Simulation summary

Q: What does r²SCAN+rVV10 give for LaSbSe (space group #62)?
A: The magnetic moment is 0.00 μB/formula unit.

Task: estimate the LDA result for TiRe3S6Te2 (space group P3m1).
Answer: magnetic moment 0.00 μB/formula unit

Task: estimate the HSE06 result for TiNa$_{2}$F$_{6}$ (space group #150).
Answer: magnetic moment 0.00 μB/formula unit

Task: estimate the PBE+U result for FeMn$_{2}$Rb$_{5}$O$_{6}$ (space group #122) (remark: another spin order may be lower).
Answer: magnetic moment 5.00 μB/formula unit

Q: What does r²SCAN+rVV10 give for MnTi4S8 (space group P-3m1)?
A: The magnetic moment is 3.08 μB/formula unit.

Task: estimate the r²SCAN result for Gd3CdAlS7 (space group P63) (remark: the magnetic order is undecided).
Answer: magnetic moment 0.00 μB/formula unit

Q: What does HSE06 give for Cu$_{2}$Te (space group #164)?
A: The magnetic moment is 0.00 μB/formula unit.

Q: What does WC give for Co2NiAl2 (space group R3m) (remark: another spin order may be lower)?
A: The magnetic moment is 2.00 μB/formula unit.